According to PBEsol, the (110) surface of Ta2WC3 (space group I4/mmm) (8.8 Å film) has a vacuum work function of 3.92 eV. At the r2SCAN level, the (100) surface of NbRh (space group P2/m) shows a vacuum work function of 4.47 eV. At the r2SCAN level, the Mo$_{7}$Nb (3 1 2) surface (space group P4/mmm) shows a vacuum work function of 3.95 eV. According to r2SCAN, the VSnO$_{4}$ (1 0 0) surface (space group I4$_{1}$md) has a vacuum work function of 5.37 eV. According to r2SCAN, the MoPt2-type Pt$_{2}$W (0 1 5) surface has a vacuum work function of 5.35 eV. At the r2SCAN level, the SnZrSc (0001) surface (space group P6$_{3}$/mmc) shows a vacuum work function of 3.36 eV. At the r2SCAN level, the Al$_{2}$Ga$_{4}$La$_{3}$ (1 0 0) surface (space group C2/m) (La-terminated, with Ga beneath) shows a vacuum work function of 2.54 eV. According to r2SCAN+rVV10, the PtLa$_{2}$As$_{2}$ (10$\bar{1}$2) surface (space group P6$_{3}$/mmc) (La-terminated, with half a plane of Pt and As beneath) has a vacuum work function of 2.65 eV. At the r2SCAN level, the TlZnEr (20$\bar{2}$3) surface (space group P6$_{3}$/mmc) (Zn-terminated, with Tl beneath) shows a vacuum work function of 3.90 eV. According to r2SCAN, the Sn$_{2}$AuSr (1 3 1) surface (space group Cmcm) (Au-terminated, with Sn beneath) has a vacuum work function of 3.72 eV. According to r2SCAN+rVV10, the (101) surface of PrAuSb2 (space group P4/nmm) has a vacuum work function of 4.43 eV. According to r2SCAN, the W$_{2}$Ta$_{3}$C$_{5}$ (0 0 1) surface (space group Immm) (film thickness 15.5 Å) has a vacuum work function of 4.51 eV. At the HSE06 level, the NbTa$_{2}$CN$_{2}$ (11$\bar{2}$0) surface (space group P3m1) (film thickness 4.4 Å) shows a vacuum work function of 4.08 eV. At the r2SCAN level, the (100) surface of NbPd3Zn2 (space group P4/mmm) (ending in half a plane of Pd over NbZn2) shows a vacuum work function of 4.18 eV. At the r2SCAN level, the InMnNi$_{2}$ (1 1 1) surface (space group Fm$\bar{3}$m) (terminated by half a plane of Ni, with Mn beneath) shows a vacuum work function of 4.22 eV. According to LDA, the NiRh$_{2}$Ta (1 0 0) surface (space group I4/mmm) (film thickness 7.7 Å) has a vacuum work function of 4.92 eV.